Q: What does r²SCAN give for Zr4RuTe4 (space group I4/m)?
A: The shear modulus is 28 GPa and the Young's modulus is 73 GPa.

Q: What does r2SCAN+U+rVV10 give for KAg2MnCl8 (space group P-1)?
A: The mean Bader basin volume (K) is 21.9 Å³, the mean Bader basin volume (Ag) is 19.2 Å³, the mean Bader basin volume (Mn) is 9.4 Å³ and the mean Bader basin volume (Cl) is 27.7 Å³.

Task: estimate the r²SCAN result for the (001) Ti8PdZn3 surface (space group P4/mmm) (Ti-terminated, with Ti, Zn, Ti and Ti beneath).
Answer: work function 3.6 eV

Task: estimate the GGA-PBEsol result for a substitutional magnesium impurity at the platinum site (MgPt) in A15 Nb3Pt (1 out of 8).
Answer: density of states within about 0.4 eV of the Fermi level 1.021 states/eV per atom

Task: estimate the r²SCAN result for CrRh4Zn3 (space group Pmmm).
Answer: mean Bader charge (Cr) 0.99 e, mean Bader charge (Rh) -0.58 e and mean Bader charge (Zn) 0.44 e

Task: estimate the r²SCAN result for a (311)-oriented surface of YAs (yttrium monoarsenide) (space group F-43m) (remark: perhaps lowered by a distortion).
Answer: surface energy 1.1 J/m²

Q: What does HSE give for the (11-20) α-silver gallate surface (space group R-3m) (AgGaO2-terminated, with AgGaO2 beneath, from the bulk band edges)?
A: The surface ionization energy is 6.0 eV.

Task: estimate the r2SCAN+D3(BJ) result for CuAu-ordered copper indium disulfide (+0.5% (001) biaxial strain).
Answer: energy relative to the unstrained cell 0.177 meV/atom and mean in-plane stress, positive in tension 0.388 GPa

Task: estimate the r²SCAN result for Hf2NiN (space group Cmcm).
Answer: interband ε2 (3 eV) 12 and interband ε2 (5 eV) 9.1

Q: What does r²SCAN give for CuHf2O5 (space group P2_1)?
A: The volume is 11 Å³ per atom.

Q: What does r2SCAN with hybrid band edges give for Ca0.6Ti0.4O1.4 on a GaN substrate (remark: a learned potential made the glass; this method failed a lab check: barrier for electrons)?
A: The electron barrier is 1.575 eV.

Task: estimate the r²SCAN result for Sr3Ce2PuN6 (space group C2/m).
Answer: energy above hull 7 meV/atom, cohesive energy 5.14 eV/atom, density 7.11 g/cm³ and formation energy with spin-orbit coupling -1.383 eV/atom

Q: What does r²SCAN give for Sc2PdAl8 (space group P4/mmm)?
A: The highest phonon energy is 48 meV.

Task: estimate the r²SCAN result for Sr2MnAlS5 (space group P1).
Answer: mean Bader charge (Sr) 1.55 e, mean Bader charge (Mn) 1.34 e, mean Bader charge (Al) 2.34 e and mean Bader charge (S) -1.36 e

Q: What does HSE give for an aluminum–boron defect pair (AlSi–BSi) in sinoite (disilicon dinitride oxide)?
A: The binding energy (positive if they attract) (Fermi level at the valence band's top) is 0.33 eV, the binding energy (positive if they attract) (Fermi level at mid-gap) is -0.64 eV, the binding energy (positive if they attract) (Fermi level at the conduction band's bottom) is -0.64 eV and the binding energy (positive if they attract) (between neutral defects) is 0.59 eV.

Q: What does r²SCAN give for CoPa2S6 (space group P21/c)?
A: The mean Bader charge (Co) is 0.75 e, the mean Bader charge (Pa) is 2.33 e and the mean Bader charge (S) is -0.90 e.

Q: What does r²SCAN give for LaMg2Pd4Zn (space group R-3m)?
A: The mean Bader basin volume (La) is 23.2 Å³, the mean Bader basin volume (Mg) is 6.0 Å³, the mean Bader basin volume (Pd) is 24.8 Å³ and the mean Bader basin volume (Zn) is 12.4 Å³.

Q: What does r2SCAN+rVV10 give for the body-centered tetragonal In(110)/cubic GaP(100) interface?
A: The shortest distance across is 2.53 Å and the interface dipole is -0.502 eV.

Q: What does r²SCAN give for Sc4PdCu3 (space group P4/mmm)?
A: The mean Bader charge (Sc) is 1.52 e, the mean Bader charge (Pd) is -1.65 e and the mean Bader charge (Cu) is -1.48 e.

Q: What does GGA-PBEsol give for ScAsS (space group P4/nmm)?
A: The formation energy is -1.4 eV per atom.

Task: estimate the AMSET without the carriers' screening of phonons (r2SCAN's bands fitted to HSE06's, with spin-orbit coupling) result for Mg3HgCd2Sb12 (space group C2) (temperature: 600, bands: hse06, carriers: holes, doping: 19).
Answer: share of polar phonons in the pure crystal's scattering of holes at 600 K 90 %, rate at which polar phonons scatter holes in the pure crystal at 600 K 83.1 per ps and Seebeck coefficient with 10¹⁹ holes per cm³ at 600 K by AMSET 423 μV/K

Task: estimate the r²SCAN result for YPd2Sb2 (space group P4/nmm).
Answer: states at Fermi level with spin-orbit coupling 0.56 per eV per atom

Task: estimate the r²SCAN result for Sr5Ga9 (space group Cmcm).
Answer: mean Bader basin volume (Sr) 20.3 Å³ and mean Bader basin volume (Ga) 26.6 Å³

Task: estimate the an optimally tuned hybrid with spin-orbit coupling result for Pb2ZrTiO6 (lead zirconate titanate 50/50) (space group P4mm).
Answer: theoretical band gap 3.4 eV